DFT results

Within r2SCAN, CaCrIrO6 [P-31c] is found to have a Neel temperature of 64 K, a mean field temperature of 437 K, a Curie Weiss temperature of -562 K, a magnon bandwidth of 191 meV and a fastest magnon speed of 60 km/s.

Within r2SCAN, RbMo6Se7 [R-3] is found to have a shear modulus of 14.2 GPa, a Young's modulus of 37.3 GPa, a Poisson ratio of 0.32, a density of 5.99 g/cm³, a hydrostatic bulk modulus of 30.3 GPa and a universal anisotropy index of 3.5.